When a Cu₂WS₄(001)/tetragonal HfO₂(100) stack is calculated with r²SCAN+rVV10, the work of separation is 0.44 J/m^2, the minimum distance across the interface d_min is 2.93 angstrom and the interfacial dipole is -0.24 eV.

We ran r2SCAN on pseudowollastonite-type strontium germanate and found that its density-of-states mass of conduction electrons is 0.45 m_e, its effective density of states in the conduction band at 300 K is 7.6e+18 per cm³, its splitting between the lowest and second-lowest conduction bands is 1.26 eV, its effective mass of holes is 4.4 m_e, its hole DOS effective mass is 6.3 m_e and its effective density of states at the valence band edge at 300 K is 3.9e+20 per cm³.

We ran r2SCAN on BaCa3Rh in P1 and found that its Ba 5p orbital occupancy per atom is 6.0, its occupied Ba 5p band center relative to the Fermi level is -14.33 eV, its Rh 4d orbital occupancy per atom is 9.1 and its occupied Rh 4d band center relative to the Fermi level is -1.91 eV.

When a NiGe(101)/NdMg₂(110) stack is calculated with r²SCAN+rVV10, the work of separation is 2.54 J/m^2, the minimum distance across the interface d_min is 2.47 angstrom and the work function difference (NiGe minus NdMg₂) is 1.36 eV.

When LiCo₂O₄ in P2/m is calculated with r²SCAN+U, the elastic constant C46 is -3.1 GPa.

We ran HSE06 on CdMnSe2 in Pna21 and found that its calculated Eg is 2.48 eV.

When Ba3Cr2NpO9 in P-3m1 is calculated with r²SCAN+U, the calculated Eg is 1.57 eV.

We ran r2SCAN on Mn₂CoZnN in P4/mmm and found that its average interband ε₂ between 800 and 2500 nm is 25.

We ran r²SCAN+U and HSE06 on LaMgMnSnO6 in Pc (remark: signs depend on the cell's orientation) and found that its piezoelectric strain coefficient d31 is 1.3 pC/N, its piezoelectric strain coefficient d32 is -1.8 pC/N, its piezoelectric strain coefficient d33 is -2.7 pC/N and its piezoelectric strain coefficient d35 is -12.8 pC/N.

We ran r2SCAN on LaRh₂IrGa₄ in R3̄m and found that its DOS at the Fermi level (SOC included) is 0.29 per eV per atom.

When YBi₂RuO₈ in Cmmm is calculated with r2SCAN, the shortest Ru–O distance is 1.96 angstrom, the shortest Bi–O distance is 2.17 angstrom and the shortest Y–O distance is 2.22 angstrom.

We ran r²SCAN+rVV10 on BaAgBi in P6₃/mmc and found that its elastic constant C11 is 95.4 GPa, its elastic constant C12 is 34.0 GPa, its elastic constant C13 is 21.0 GPa, its elastic constant C33 is 48.4 GPa and its elastic constant C44 is 24.5 GPa.

When Mn₂RhGe in P4/mmm is calculated with PET-OMat-S (machine-learned potential), the formation energy per atom is -0.22 eV per atom.

When Na2TlPSe4 in I-42m (at 6 GPa) is calculated with AM05, the calculated direct gap Eg,dir is 1.831 eV.

When RbGa3S5 in P21/c is calculated with r²SCAN+rVV10, the me* is 0.46 m_e.

We ran r²SCAN+rVV10 on K₃Sm₃NpS₈ in R3̄m and found that its ab-plane effective electron mass is 2.9 m_e.

We ran r2SCAN on NaTbSi2O6 in P21/c (remark: 4f levels left out) and found that its pressure derivative of the band gap is 73.0 meV/GPa, its calculated dE_g/d ln V is -5.06 eV, its calculated volume deformation potential of the minimum direct band gap is -5.01 eV and its K is 69.3 GPa.

When In₂Ga₃Sb₃As₂ in R3m is calculated with PBEsol, the lowest zone-center optical phonon frequency (negative if imaginary) is 28.89 cm⁻¹.

We ran r2SCAN on Y₄Ag₃Sn in I4/mmm and found that its formation energy per atom is -0.46 eV per atom.

We ran HSE06 on In₂PaI₄Cl₂ in C2/m and found that its calculated direct gap Eg^dir is 2.94 eV.

We ran r2SCAN on PdCu2Au2 in Cmc21 and found that its unscreened free-carrier plasma energy ħω_p is 6.21 eV, its smallest principal Drude plasma energy ħω_p is 5.94 eV, its plasmonic figure of merit −ε′/ε″ at 633 nm is 0.54, its solar absorptivity of the opaque material is 32 %, its visible light transmittance of a 10 nm film is 29 % and its energy width ΔE of the hyperbolic window is 0.00 eV.

When Gd₂GeI₂ in P3̄m1 is calculated with r²SCAN+rVV10, the E_above_hull is 0.0 meV atom⁻¹, the atomisation energy per atom is 4.50 eV per atom, the density is 6.38 g/cm³ and the formation energy per atom including spin-orbit coupling is -1.384 eV per atom.

When the (100) facet of KCa(NH₂)₃ in P2₁/c (terminated by a half layer of H over a half layer of H and N, from the bulk band edges) is calculated with r2SCAN, the E_vac − E_VBM is 3.85 eV.

When SrCa₂Pt₇B₂ in R3̄m is calculated with r2SCAN, the formation energy per atom is -0.88 eV per atom.

We ran r²SCAN+rVV10 with HSE06 band edges on CrB₄(101)/BaMg₂As₂(0001) (remark: this method failed a lab check: a barrier's change between two metals on one substrate) and found that its n-type barrier height is 0.424 eV and its p-type barrier height is 1.15 eV.

When electrons in the conduction band of strontium niobium oxynitride in Ima2 is calculated with HSE06 + spin-orbit coupling, the maximum PF/τ at 300 K is 6.5 ×10¹⁰ W/(m K² s), the maximum PF/τ at 600 K is 24 ×10¹⁰ W/(m K² s) and the maximum PF/τ at 900 K is 47 ×10¹⁰ W/(m K² s).

When RbV4O9 in Ama2 is calculated with PBE+U, the mean atomic volume is 17.1 Å³ per atom.

When scheelite-type potassium perrhenate is calculated with r2SCAN, the electron–LO-phonon coupling constant αe is 6.90, the valence-band Fröhlich constant is 10.1 and the average LO phonon energy is 33 meV.

We ran r2SCAN on ZrNi₄Cu in F4̄3m and found that its mean atomic volume is 12.3 Å³ per atom.

We ran r²SCAN+D3(BJ) on W₂TiS₅Te in Cm (+1% biaxial strain in the (001) plane, other dimensions held) and found that its ΔE vs. the undeformed cell is 1.644 meV atom⁻¹ and its mean in-plane normal stress in the tension-positive convention is 1.467 GPa.

When TiMn₂Se₆ in P3̄m1 is calculated with rev-vdW-DF2, the magnetic moment is 0.61 μ_B/atom.

We ran r2SCAN on Ca₂Pt₄AgSn₃ in P4̄m2 and found that its ratio of absorption cross-section to particle volume for a small sphere suspended in water at wavelengths of 400 to 700 nm is 27 μm²/μm³ and its ratio of absorption cross-section to particle volume for a small sphere suspended in water at wavelengths of 700 to 1350 nm is 5.9 μm²/μm³.